Computed values

Compound & Symmetry & Theory & Total spin moment per formula unit [μB] \\
\hline
Mo2Te3Se & P21/m & r2SCAN+rVV10 & 0.00 \\
RhSbO4 & P-421m & DFT-r2SCAN & 0.00 \\